DFT-LDA run on AgZn2AlS3O (space group Cm) finished: energy of mixing from AgZn2AlS4 and AgZn2AlO4 in the I-42m structure = 38.48 meV/atom